Simulation summary

r²SCAN predicts that GaIrTiMg (F$\bar{4}$3m, No. 216) (remark: signs depend on the cell's orientation) has a Pockels tensor component r$_{41}$ (electronic part) of -0.24 pm/V.
r²SCAN gives Sr$_{7}$H$_{12}$Br$_{2}$ (P$\bar{6}$, No. 174) (remark: signs depend on the cell's orientation) a Pockels tensor component r$_{11}$ (electronic part) of -0.15 pm/V and a Pockels tensor component r$_{22}$ (electronic part) of -0.12 pm/V.
r2SCAN and r2SCAN+rVV10 predicts that GeTe$_{2}$ (I$\bar{4}$2d, No. 122) (remark: signs depend on the cell's orientation) has a Pockels tensor component r$_{41}$ (electronic part) of -9.12 pm/V and a Pockels tensor component r$_{63}$ (electronic part) of -9.89 pm/V.
r2SCAN and r2SCAN+rVV10 predicts that Sn$_{3}$SrSe$_{4}$ (Pm, No. 6) (remark: signs depend on the cell's orientation) has a Pockels tensor component r$_{33}$ (electronic part) of 0.26 pm/V, a Pockels tensor component r$_{11}$ (electronic part) of -1.99 pm/V, a Pockels tensor component r$_{62}$ (electronic part) of -1.26 pm/V, a Pockels tensor component r$_{53}$ (electronic part) of -1.27 pm/V, a Pockels tensor component r$_{31}$ (electronic part) of -1.49 pm/V and a Pockels tensor component r$_{21}$ (electronic part) of -1.13 pm/V.